Simulation summary

Within r2SCAN+D3(BJ), GaCuYMg in #216 is found to have a volume of the unit cell of 297.8 Å³ and a number of atoms in the cell of 16.